Calculated properties

According to SOGGA, Ag8Ni [I4/mmm] has a conventional cell volume of 282.6 Å³ and a number of atoms in the cell of 18.
At the SevenNet-0 (machine-learned potential) level, Ba4HfO6 [R-3c] shows a conventional cell volume (hexagonal axes, 66 atoms) of 1256 Å³ and a volume per atom of 19.03 Å³.
According to r2SCAN, Hg5S4Te [R3m] has a conventional cell volume (hexagonal axes) of 834.1 Å³ and a number of formula units Z of 3.
At the r2SCAN level, Cu4HfIr [F-43m] shows a conventional cell volume of 313.4 Å³ and a number of formula units Z of 4.
At the r2SCAN level, In3BP4 [R3m] shows a conventional cell volume (hexagonal axes) of 534.5 Å³ and a number of formula units Z of 3.
At the r2SCAN level, K2Sr(O2)2 [P63/mmc] shows a conventional cell volume (14 atoms) of 222.5 Å³.
According to r2SCAN, CuMg3Zn2 [Cmmm] has a conventional cell volume (12 atoms) of 198.6 Å³.
According to PBE, ScLuO3 [P3m1] has a conventional cell volume of 60.94 Å³ and a number of atoms in the cell of 5.
At the SevenNet-0 (machine-learned potential) level, FeP4Ru [P2/m] shows a conventional cell volume of 82.75 Å³ and a number of formula units Z of 1.
According to PBE+D3(BJ), Zn2AsBr [R3m] has a conventional cell volume (hexagonal axes) of 300.0 Å³ and a number of atoms in the cell of 12.
At the PBE level, GeN3NaSi [Cm] shows a conventional cell volume (24 atoms) of 280.2 Å³.
At the r2SCAN level, AuGaI4 [I-4] shows a conventional cell volume of 476.7 Å³ and a number of atoms in the cell of 12.
At the TM level, V5Si [R-3m] shows a conventional cell volume (hexagonal axes) of 240.3 Å³ and a number of formula units Z of 3.
According to r2SCAN, CaClNSr [R3m] has a conventional cell volume (hexagonal axes) of 252.0 Å³, a number of formula units Z of 3 and a volume per atom of 21.00 Å³.
According to MACE-MPA-0 (machine-learned potential), K2OS3Y2 [Pm] has a conventional cell volume of 194.6 Å³ and a number of formula units Z of 1.
According to PBE, IrNbRu5Ta [Pmm2] has a conventional cell volume of 118.4 Å³ and a number of formula units Z of 1.
At the r²SCAN+rVV10 level, Cu2PSe3 [Pnnm] shows a conventional cell volume (Z = 4) of 501.4 Å³.
According to r²SCAN+rVV10, Ag2SnTe3 [C2/m] has a conventional cell volume (Z = 4) of 628.3 Å³.
At the r2SCAN level, Ca2PbSi3O9 [P-1] shows a conventional cell volume (Z = 2) of 393.3 Å³.
At the LDA level, Nb5Ta [P2/m] shows a conventional cell volume of 102.9 Å³, a number of atoms in the cell of 6 and a volume per atom of 17.15 Å³.
At the r2SCAN level, K2Be2AmF8 [R-3m] shows a conventional cell volume (hexagonal axes) of 518.3 Å³ and a number of atoms in the cell of 39.
According to MACE-MPA-0 (machine-learned potential), Al4As3Sb [Cm] has a conventional cell volume of 397.0 Å³ and a number of atoms in the cell of 16.
According to optB88-vdW, cubic perovskite CaNbO3 has a conventional cell volume (5 atoms) of 64.42 Å³.
At the LDA level, Al2CO [R-3m] shows a conventional cell volume (hexagonal axes) of 233.8 Å³ and a number of formula units Z of 6.
At the PET-OMat-S (machine-learned potential) level, Ag2AlCu [P3m1] shows a conventional cell volume (4 atoms) of 63.24 Å³.
At the r2SCAN level, C2K2O6Zn [R-3m] shows a conventional cell volume (hexagonal axes, 33 atoms) of 396.3 Å³ and a volume per atom of 12.01 Å³.
According to r2SCAN, Sr2LaTa3O11 [Immm] has a conventional cell volume of 487.2 Å³ and a number of atoms in the cell of 34.
According to r²SCAN+U+rVV10, Cl5CuTe [P4/n] has a conventional cell volume (14 atoms) of 353.9 Å³.
According to r2SCAN, Ni4Sb [I4/m] has a conventional cell volume of 121.0 Å³, a number of atoms in the cell of 10 and a volume per atom of 12.10 Å³.
At the r²SCAN+rVV10 level, Br9Nb2Rb5S4 [Immm] shows a conventional cell volume (Z = 2) of 1225 Å³.
At the r2SCAN level, cristobalite-type GeO2 [P41212] shows a conventional cell volume of 176.5 Å³ and a number of formula units Z of 4.
At the BLYP level, AlMgRh [P-62m] shows a conventional cell volume of 153.1 Å³ and a number of atoms in the cell of 9.